crystal, symmetry, system, method, lowest zone-center optical phonon frequency (negative if imaginary) [cm^-1]
CNTaTi, P4/mmm, -, DFT-LDA, 222.1
aluminum arsenide, -, +0.75% biaxial strain in the (110) plane, DFT (PBE), 339.8
InBN2, P-4m2, -2% biaxial strain in the (001) plane, DFT (PBEsol), 239.7
C15 Al₂Sc, Fd3̄m, -, DFT (PBE), 157.4